Simulation summary

Task: estimate the r²SCAN result for M'-TaLuO₄.
Answer: average Bader volume per Lu atom 11.4 Å^3, average Bader volume per Ta atom 9.3 Å^3 and average Bader volume per O atom 12.7 Å^3

Q: What does HSE06 give for Fr3Ag3As2 (space group R-3m)?
A: The calculated energy band gap is 1.95 eV.

Task: estimate the r²SCAN result for Ta₂MgO₆ (space group Pmn2₁).
Answer: r.m.s. amplitude of vibration of oxygen parallel to the a axis at 298 K 0.075 Å, root-mean-square displacement of oxygen atoms along b at 298 K 0.076 Å and rms vibrational amplitude of oxygen in the c direction at 298 K 0.077 Å

Q: What does r²SCAN give for ordered Mg₀.₂₅Zn₀.₇₅S (space group P-43m)?
A: The formation energy per atom is -1.15 eV per atom.

Q: What does r²SCAN with HSE06 band edges give for a N dopant on an O site in Ga₄SiO₈ (space group C2/m) (site 4i at 0.35 0 0.54)?
A: The (0/-) defect level above the top of the valence band is 1.69 eV and the (0/-) defect level below the bottom of the conduction band is 2.91 eV.

Q: What does r²SCAN+rVV10 give for In₃RbAs₂Te₂ (space group I-4m2)?
A: The volume per atom is 32.6 Å³ per atom.

Q: What does r²SCAN give for K₂S₂O₇ (space group C2/c)?
A: The stiffness coefficient c44 is 11.7 GPa, the stiffness coefficient c55 is 11.4 GPa, the stiffness coefficient c66 is 8.9 GPa, the stiffness coefficient c15 is -8.4 GPa, the stiffness coefficient c25 is -6.7 GPa and the stiffness coefficient c35 is -0.1 GPa.

Task: estimate the PBE0 result for Mn₂BaAs₂ (space group I4/mmm).
Answer: formation energy per atom -1.01 eV per atom